Simulation summary

HSE06 hybrid DFT run on AgTiF6 (space group P-1) finished: Δn at 193 nm (HSE06 bands) = 0.176, 193 nm refractive index calculated with the HSE06 hybrid functional = 1.88
HSE06 hybrid DFT run on MoF3 (space group Pm-3m, No. 221) finished: Δn at 193 nm (HSE06 bands) = 0.000, 193 nm refractive index calculated with the HSE06 hybrid functional = 1.48